Computed values

formula; space group; theory; remark; result
Ag1 Ca1 Cl1 Se1; R-3m; rVV10; -; "unit-cell volume (hexagonal axes) 594.9 Å³; number of formula units Z 6"
Ag1 Cu1 Fr2 O4; Amm2; TM; -; unit cell volume (Z = 2) 380.1 Å³
astatine (At); Cmce; r²SCAN+D3(BJ)-ATM; -; "cell volume 367.3 Å³; number of atoms in the cell 8"
LaSbS2Br2; P21/c; RPBE; it relaxed far from the starting structure; "cell volume V 1800 Å³; number of atoms in the cell 48"
MgRh2PdC; P4/mmm; r²SCAN; -; "volume of the unit cell (5 atoms) 67.20 Å³; volume per atom 13.44 Å³"
As3 Co1 La2 Rh4; P-4m2; r²SCAN; -; "unit-cell volume 182.0 Å³; number of atoms in the cell 10"
Rh1 Sn4 Sr1; I4/mcm; r²SCAN+rVV10; -; volume of the conventional unit cell (24 atoms) 631.4 Å³
WHfMo2S8; P-6m2; GFN1-xTB (tight binding); doubtful: it relaxed to a cell whose proportions differ from the given one's by over 8%; "volume of the conventional unit cell 221.0 Å³; number of formula units Z 1; volume per atom 18.42 Å³"
As1 Co1 F1 Sr1; P4/nmm; r²SCAN; -; "volume of the unit cell (8 atoms) 138.1 Å³; volume per atom 17.26 Å³"
Al6 As5 Ga1 P2; R3m; GFN1-xTB (tight binding); -; "volume of the unit cell (hexagonal axes) 914.8 Å³; number of formula units Z 3; volume per atom 21.78 Å³"
HfZr2TiO8; Pm; GGA-PBE; -; "volume of the conventional unit cell 120.7 Å³; number of formula units Z 1; volume per atom 10.06 Å³"
ZnGeN2; P21/c; GGA-PBEsol; -; "unit-cell volume 191.9 Å³; number of atoms in the cell 16; volume per atom 11.99 Å³"
Ag1 Ga2 Si1 Sr1; Imm2; r²SCAN; -; "unit cell volume (Z = 2) 204.9 Å³; volume per atom 20.49 Å³"
Co2 Mn1 Si1; Imm2; r²SCAN; -; "unit cell volume (8 atoms) 90.72 Å³; volume per atom 11.34 Å³"
Zr5SnN8; F-43m; rev-vdW-DF2; -; "conventional cell volume (56 atoms) 762.3 Å³; volume per atom 13.61 Å³"
paraelectric LN; -; GGA-PBEsol; -; "conventional cell volume (hexagonal axes) 317.6 Å³; number of atoms in the cell 30"
IrWO5; Amm2; MACE-MPA-0 (machine-learned potential); -; "volume of the unit cell 191.5 Å³; number of atoms in the cell 14"
Li2 Nb1 O6 P1; R-3; HSE06; -; "unit cell volume (hexagonal axes, 30 atoms) 263.3 Å³; volume per atom 8.778 Å³"
Ge1 O6 Sn2; P321; r²SCAN+rVV10; -; unit cell volume (Z = 3) 295.1 Å³
Ar1 B2 Be1 F2 O3; R32; HSE06; -; "volume of the conventional unit cell (hexagonal axes) 462.0 Å³; number of atoms in the cell 27; volume per atom 17.11 Å³"
molybdenum phosphide (MoP); P63/mmc; r²SCAN; -; "unit cell volume 57.80 Å³; number of atoms in the cell 4"
Cu1 In1 S2; P3m1; BLYP; -; "volume of the conventional unit cell 86.12 Å³; number of formula units Z 1"
Al2 Ba3 In3; Cmcm; r²SCAN; -; "volume of the conventional unit cell (Z = 4) 1053 Å³; volume per atom 32.91 Å³"
Nb1 Ti1; Fd-3m; GGA-PBEsol; -; "cell volume V 272.0 Å³; number of atoms in the cell 16"